- PuIn2 (P6/mmm): r2SCAN meta-GGA (remark: not the ground state; doubtful: it relaxed to a cell whose proportions differ from the given one's by over 8%) cell volume V (Z = 1) 76.53 Å³, volume per atom 25.51 Å³
- Cd3HgTe4 (Pm): DFT (PBEsol) volume of the conventional unit cell 272.3 Å³, number of formula units Z 1
- trigonal Ag₂LiSe₂Tl (P3̄m1): TPSSh volume of the unit cell (6 atoms) 136.9 Å³
- tetragonal AuBaO₂ (P4/mmm): r2SCAN+rVV10 unit cell volume 66.68 Å³, number of formula units Z 1
- monoclinic Cu₄O₂SSe (P2): DFT (PBEsol) unit cell volume 113.3 Å³, number of atoms in the cell 8, volume per atom 14.16 Å³
- FeIr7 (Fm-3m): HSE06 hybrid DFT unit cell volume (32 atoms) 444.8 Å³
- tetragonal CeCoFeGe₂ (I4̄m2): SevenNet-l3i5 (machine-learned potential) unit cell volume (10 atoms) 164.3 Å³
- orthorhombic AsFMn₂ (I2₁2₁2₁): r2SCAN meta-GGA cell volume V 268.3 Å³, number of formula units Z 4
- monoclinic Cs₃GdO₈P₂ (P2₁): r2SCAN meta-GGA volume of the unit cell (Z = 4) 1091 Å³, volume per atom 19.49 Å³
- cubic ordered SnTe₀.₂₅Se₀.₇₅ (Pm3̄m): DFT (PBEsol) unit-cell volume (8 atoms) 219.5 Å³
- rhombohedral Al₅As₄In₂Sb₃ (R3m): DFT (PBEsol) unit-cell volume (hexagonal axes) 1130 Å³, number of formula units Z 3, volume per atom 26.91 Å³
- tetragonal CoPd (P4/mmm): revPBE volume of the unit cell (Z = 1) 27.33 Å³